DFT results

r2SCAN meta-GGA run on CuSc2Ge in P21/m, No. 11 (remark: metallic, and in good metals electrons carry most of the heat) finished: B/G ratio = 1.75, v_l = 5.72 km s⁻¹, sound velocity v_T (shear mode) = 3.26 km s⁻¹, average sound speed v_avg = 3.62 km s⁻¹, Debye temperature T_D = 408 K, minimum lattice contribution to the thermal conductivity = 0.98 W m⁻¹ K⁻¹
r2SCAN meta-GGA run on In3ScS6 in P21/m, No. 11, at T = 300 K finished: lattice component of thermal conductivity (κ_l) = 1.2 W m⁻¹ K⁻¹, lattice thermal conductivity κ_l in the absence of isotopic disorder = 1.2 W m⁻¹ K⁻¹, lattice thermal conductivity at a crystallite size of 100 nm = 1.0 W m⁻¹ K⁻¹, lattice thermal diffusivity α_L = 0.66 mm²/s, volumetric heat capacity at constant volume = 1.82 MJ/(m³ K), anharmonic phonon line width in % of frequency (heat-capacity-weighted average) = 4.8
r2SCAN meta-GGA run on AlCu4 in I4/m, No. 87 finished: bulk elastic modulus = 154 GPa
HSE06 hybrid DFT run on Ho3CeS6 in P21/m, No. 11 (remark: 4f levels left out) finished: theoretical minimum direct band gap = 1.77 eV
r²SCAN+rVV10 run on PaRb8O6 in R-3, No. 148 finished: bare intraband plasma frequency ħω_p = 1.39 eV, lowest bare plasma energy over all polarisations = 0.05 eV, lowest volume plasmon energy E_p = 0.98 eV, onset of interband transitions = 4.67 eV, extent of the optically clear region above the plasmon energy = 3.69 eV, α_s (opaque sample) = 87 %
HSE06 hybrid DFT run on Zn3Be3Te4Se2 in P1, No. 1 finished: E_form = -0.6 eV atom⁻¹
r2SCAN meta-GGA run on Sr2Cu(SeO3)2Cl2 in P21/c finished: cell volume per atom = 16 A^3/atom
a dielectric-dependent hybrid + spin-orbit coupling run on β-AlInxGa1−xO3 (x = 0.25)/β-Al0.25In0.25Ga1.5O3 heterojunction, (001) orientation, at the in-plane lattice constant of β-Ga2O3 (remark: this method failed a lab check: barrier for holes) finished: valence band offset (β-AlIn0.25Ga0.75O3 relative to β-Al0.25In0.25Ga1.5O3) = -0.134 eV
r2SCAN meta-GGA run on Pr3Si2 in P4/mbm, No. 127 finished: number of electrons in occupied 5d states per Pr atom = 2.2, barycentre of the filled part of the Pr 5d band referenced to the Fermi energy = -1.46 eV, number of electrons in occupied 3p states per Si atom = 3.0, barycentre of the filled part of the Si 3p band referenced to the Fermi energy = -2.05 eV
r²SCAN+U run on BaNi3FeO8 in C2/m finished: hole effective mass along a = 1.3 mₑ, hole effective mass along [010] = 7.1 mₑ
r2SCAN meta-GGA run on ReLuCa2O6 in P21/c, No. 14 finished: magnetic moment = 0.0 μ_B/atom
r2SCAN meta-GGA run on Ga4PdCo3 in Pmmm, No. 47 (remark: metallic, and in good metals electrons carry most of the heat) finished: B/G ratio = 2.40, v_l = 5.33 km s⁻¹, sound velocity v_T (shear mode) = 2.76 km s⁻¹, average sound speed v_avg = 3.09 km s⁻¹, Debye temperature T_D = 396 K, minimum lattice contribution to the thermal conductivity = 1.1 W m⁻¹ K⁻¹
r2SCAN meta-GGA run on GaIn2LiF6 in Fm-3m, No. 225 finished: number of electrons in occupied 4p states per Ga atom = 0.6, occupied Ga 4p band center relative to the valence band maximum = -6.05 eV, number of electrons in occupied 2p states per F atom = 5.6, occupied F 2p band center relative to the valence band maximum = -4.62 eV
r2SCAN meta-GGA run on Sc2HfNbO in P4/mmm finished: electronic DOS at the Fermi energy = 0.62 per eV per atom
r2SCAN meta-GGA run on Ca3Pd7P2 in Cmmm finished: V_zz(P) = -0.94 ×10²¹ V/m², asymmetry parameter of the electric field gradient at P = 0.44
r²SCAN+U run on RbVS2O8 in R-3, No. 148 finished: ΔE_hull = 0.0 meV per atom, ρ_calc = 3.25 g cm⁻³